AgRuAu2 (I-4m2); DFT (r2SCAN); lowest optical phonon frequency at Γ (imaginary shown as negative) 104.6 1/cm
AlB2P3 (P3m1), at 12 GPa; DFT (r2SCAN); lowest optical phonon frequency at Γ (imaginary shown as negative) 107.5 1/cm
WRu2Ni (P4/mmm), -1% uniaxial strain along [001]; hybrid DFT (HSE06); lowest optical phonon frequency at Γ (imaginary shown as negative) 107.0 1/cm
CaMnF6 (R-3m), on the lattice of SrMnF6; hybrid DFT (HSE06); lowest optical phonon frequency at Γ (imaginary shown as negative) -106.8 1/cm
MgZnSSe (R3m), +3% biaxial strain in the (10-10) plane, other dimensions held; DFT-PBEsol; lowest optical phonon frequency at Γ (imaginary shown as negative) 41.40 1/cm
CaZr2Pt3 (P4/mmm); DFT-PBEsol; lowest optical phonon frequency at Γ (imaginary shown as negative) 40.71 1/cm
HgZn3SeTe3 (R3m), at 2 GPa; DFT (r2SCAN); lowest optical phonon frequency at Γ (imaginary shown as negative) 18.49 1/cm
VFe4AlGe2 (R-3m), on the lattice of VFe4AlSi2; DFT-PBEsol; lowest optical phonon frequency at Γ (imaginary shown as negative) 178.9 1/cm